* chalcopyrite MgSnAs2 (I-42d): HSE06+D3 calculated lowest direct bandgap 1.47 eV, ρ$_{calc}$ 4.60 g/cm³, energy relative to the most stable decomposition products 19 meV atom⁻¹
* C$_{10}$H$_{6}$O$_{2}$N$_{2}$F$_{6}$ (P-1): HSE06 calculated lowest direct bandgap 4.18 eV, calculated band-gap energy (incl. SOC) 4.03 eV